DFT results

Q: What does G₀W₀@r2SCAN, before the exciton give for C16H12N2ClF in P-1, No. 2?
A: The calculated G0W0 band gap without excitonic effects is 4.09 eV.